Q: What does DFT (PBEsol) give for CrFeB2 (space group Pmc21)?
A: The cell volume V (Z = 2) is 64.08 Å³.

Q: What does DFT (r2SCAN) give for Ga2 Hf1 Nb2 Zr1 (space group No. 123)?
A: The cell volume V is 223.3 Å³, the number of formula units Z is 2 and the volume per atom is 18.61 Å³.

Q: What does DFT (PBEsol) give for CsCl-type TmAu (space group No. 221)?
A: The cell volume V (2 atoms) is 42.68 Å³ and the volume per atom is 21.34 Å³.

Task: estimate the r2SCAN+rVV10 result for Al1 Ga1 Se3 Te1 Zn1 (space group No. 1).
Answer: cell volume V 177.9 Å³ and number of atoms in the cell 7

Task: estimate the hybrid DFT (HSE06) result for MgCuP (space group P63mc).
Answer: cell volume V (6 atoms) 90.32 Å³

Q: What does PET-OMat-S (machine-learned potential) give for O9 Pb3 Ru2 Sn1 (space group No. 123)?
A: The cell volume V (15 atoms) is 197.5 Å³.

Q: What does DFT (r2SCAN) give for alpha-PbO2-type germanium(IV) oxide?
A: The cell volume V (12 atoms) is 109.6 Å³.

Task: estimate the DFT (PBEsol) result for N1 Ta1 Zr1 (space group No. 129).
Answer: cell volume V 85.02 Å³ and number of atoms in the cell 6

Task: estimate the DFT (PBE) result for ordered TiSi₀.₅Ge₁.₅ (space group No. 8).
Answer: cell volume V 216.7 Å³, number of atoms in the cell 12 and volume per atom 18.06 Å³

Task: estimate the DFT (r2SCAN) result for Cr2 Ni1 Zn1 (space group No. 123).
Answer: cell volume V 50.27 Å³ and number of atoms in the cell 4

Q: What does DFT (r2SCAN) give for Ca5 Ga1 (space group No. 123)?
A: The cell volume V (Z = 1) is 218.2 Å³.

Task: estimate the DFT (PBEsol) result for K1 Ni2 Te2 (space group No. 139).
Answer: cell volume V (Z = 2) 229.5 Å³